DFT results

compound	space group	theory	result
HfZr₃Se₆	#12	r2SCAN+rVV10	unit cell volume (20 atoms) 454.8 Å³
Ca₂Sc₂O₅	#123	HSE06 hybrid DFT	unit cell volume 122.5 Å³; number of formula units Z 1